Simulation summary

optB88-vdW run on GeHf6C6Sn in R3m finished: theoretical band gap = 0.0 eV
GGA-PBEsol run on Mg5Sn2 in C2/c, no. 15, neutral Va_Sn center, supercell of 28 atoms, under magnesium-rich conditions finished: formation energy = 0.9 eV
r²SCAN run on Rb4P2S6·6H2O in P2_1/c, no. 14 finished: electron mass (along b) = 1.2 m_e, electron mass (at 4° from [10−1]) = 1.2 m_e, electron mass (at 4° from [101]) = 2.7 m_e
r²SCAN run on Ba2CaSeO6 in Fm-3m, (111) surface, ending in half a plane of Ca over Ba, from the bulk band edges finished: surface electron affinity = 0.0 eV
r2SCAN+rVV10 run on Ag2ZnSnTe2S2 in Fmm2, no. 42, at T = 300 K finished: lattice thermal conductivity = 1.1 W/(m K), isotopically pure lattice thermal conductivity = 1.1 W/(m K), lattice thermal conductivity in 100 nm grains = 0.89 W/(m K), lattice thermal diffusivity = 0.74 mm²/s, isochoric heat capacity = 1.47 MJ/(m³ K), heat capacity weighted anharmonic linewidth percent of frequency = 4.2
r²SCAN run on Ca2ZnRuO6 in C2/m, no. 12 finished: quadrupole coupling size (Zn) = 2.76 MHz, highest NQR line (Zn) = 0.778 MHz, field gradient Vzz (Ru) = -3.03 ×10²¹ V/m², field gradient's asymmetry (Ru) = 0.29, quadrupole coupling size (Ru) = 33.7 MHz, highest NQR line (Ru) = 9.96 MHz
r²SCAN run on Sr2Au2In3 in C2/m, no. 12 finished: mean Bader basin volume (Sr) = 20.4 Å³, mean Bader basin volume (Au) = 30.5 Å³, mean Bader basin volume (In) = 27.7 Å³
r²SCAN run on NaHgCdF6 in Pc, no. 7 finished: energy above hull = 54 meV/atom, cohesive energy = 2.92 eV/atom, density = 6.14 g/cm³, formation energy with spin-orbit coupling = -2.053 eV/atom
r2SCAN+rVV10 run on La3Sc2Se7 in C2/m, no. 12 finished: nearest neighbours (Sc–Se) = 2.63 Å, nearest neighbours (La–Se) = 2.93 Å
r2SCAN+U run on Ni2NbBO6 in Pnma, no. 62 finished: elastic constant (C44) = 98.3 GPa, elastic constant (C55) = 104 GPa, elastic constant (C66) = 73.3 GPa
r2SCAN+rVV10 run on ordered GaSb0.25As0.75 in P-43m, no. 215, neutral Va_As center, As-rich conditions finished: unrelaxed formation energy = 3.84 eV
r2SCAN with spin–orbit coupling run on TeOF2 in P21, electrons finished: Seebeck coefficient at 900 K (doping 1e+18 per cm³) = -734 μV/K, Seebeck coefficient at 900 K (doping 1e+19 per cm³) = -535 μV/K, Seebeck coefficient at 900 K (doping 1e+20 per cm³) = -338 μV/K, Seebeck coefficient at 900 K (doping 1e+21 per cm³) = -154 μV/K
r²SCAN run on LaAgW2O8 in P-1, no. 2 finished: bulk over shear modulus = 2.20, longitudinal sound speed = 4.15 km/s, transverse sound speed = 2.21 km/s, mean sound speed = 2.47 km/s, Debye temperature = 306 K, minimum lattice thermal conductivity = 0.83 W/(m K)
r²SCAN run on AgAl5 in Pmmm finished: nearest neighbours (Al–Al) = 2.79 Å, nearest neighbours (Ag–Al) = 2.85 Å
rVV10 run on C3IN in P21/m finished: lowest optical phonon at the zone centre (negative if imaginary) = 33.56 cm⁻¹
r2SCAN+D3(BJ)-ATM run on Rb2PdO2 in Cmc2_1, no. 36 finished: volume = 18 Å³ per atom
r2SCAN with spin–orbit coupling run on MgGeSe2 in P-3m1 (remark: The undoped crystal's own electrons and holes change the coefficient by 10 μV/K or more up to 10¹⁸ per cm³ at 900 K, and the second set's often at heavier doping and lower temperature too. Those values hang on the gap, and on giving electrons and holes the same relaxation time. r2SCAN usually makes a gap too narrow. HSE06 gives these bands a gap of 1.33 eV) finished: undoped conductivity over relaxation time (a, 600 K) = 0.00014 ×10¹⁸ per Ω m s, undoped conductivity over relaxation time (a, 900 K) = 0.0099 ×10¹⁸ per Ω m s, undoped conductivity over relaxation time (c, 600 K) = 0.00011 ×10¹⁸ per Ω m s, undoped conductivity over relaxation time (c, 900 K) = 0.012 ×10¹⁸ per Ω m s
r²SCAN run on YMg4Pt15 in P4/mmm, no. 123 finished: theoretical band gap with spin-orbit coupling = 0.00 eV
r²SCAN run on Hf2TiRu in P4/mmm finished: bulk modulus = 138 GPa
r2SCAN+U run on Li4CrAsO6 in C2, no. 5 finished: mean Bader basin volume (Li) = 2.9 Å³, mean Bader basin volume (Cr) = 7.5 Å³, mean Bader basin volume (As) = 5.9 Å³, mean Bader basin volume (O) = 12.8 Å³
r²SCAN run on GaAl7N8 in Cm finished: percent change of axes for 1 percent of volume (a) = 0.36, percent change of axes for 1 percent of volume (b) = 0.33, percent change of axes for 1 percent of volume (c) = 0.33
r2SCAN+rVV10 with HSE06 band edges run on P-3m1 CaI2(0001) on P63mc ZnO(11-20) finished: valence offset (film less substrate) = -0.355 eV, conduction offset (film less substrate) = 1.40 eV
r²SCAN run on Ag2ZnSn in P4/mmm finished: interband ε2 (0.5 eV) = 93, interband ε2 (0.75 eV) = 43, interband ε2 (1 eV) = 42, interband ε2 (1.25 eV) = 30, interband ε2 (1.5 eV) = 25, interband ε2 (2 eV) = 16
AK13 run on Li3AlGa2O6 in C2/m, no. 12 finished: theoretical band gap = 5.8 eV
r²SCAN run on Hf2ZrIr2In3 in Amm2, no. 38 finished: states at Fermi level with spin-orbit coupling = 0.32 per eV per atom
r2SCAN+U run on Fe(SO4)F in P-1, no. 2 finished: elastic constant (C24) = -0.2 GPa, elastic constant (C25) = -9.7 GPa, elastic constant (C26) = 2.1 GPa, elastic constant (C34) = -16.1 GPa, elastic constant (C35) = 1.9 GPa, elastic constant (C36) = -8.9 GPa
r²SCAN run on Ti2Pt2InSb in I-42d, no. 122, under biaxial strain of +1.2% in the (001) plane finished: hole mass (harmonic mean over directions) = 0.785 m_e, energy relative to the unstrained cell = 3.404 meV/atom, mean in-plane stress, positive in tension = 2.376 GPa
HSE run on Rb2K2ZnSb2 in R-3m finished: theoretical band gap = 1.5 eV
r²SCAN run on Sr2RuInN in P4/mmm, no. 123 finished: shear modulus = 36.3 GPa, Young's modulus = 92.6 GPa, Poisson ratio = 0.28, density = 5.87 g/cm³, hydrostatic bulk modulus = 59.7 GPa, universal anisotropy index = 4.7
r²SCAN run on ScZr3C2S2 in P3m1, no. 156 finished: permittivity at 633 nm (ε1) = 4.3, permittivity at 633 nm (ε2) = 8.9
r2SCAN+U run on NaMo3O4(PO4)3 in P-1, no. 2 finished: energy above hull = 3 meV/atom, density = 3.64 g/cm³
r²SCAN run on La2Bi2Ti3O12 in Fmm2, no. 42 finished: static dielectric constant = 112 [experiment: La2Bi2Ti3O12 (I4/mmm): static permittivity = 101 (ceramic, at 100 kHz)]